Simulation summary

[r²SCAN+rVV10] TiAl2AuS5 (#6): cell volume V (Z = 8) = 1382 Å³
[PBE] NbTaAgLiO6 (#5): cell volume V = 269.3 Å³, number of formula units Z = 2, volume per atom = 13.47 Å³